Simulation summary

LiGaTe2 (space group P3m1) | rVV10 | lowest zone-center optical phonon frequency (negative if imaginary): -53.53 cm^-1
I$_{6}$PRb (space group C2/m, no. 12) | PBEsol | lowest zone-center optical phonon frequency (negative if imaginary): 15.56 cm^-1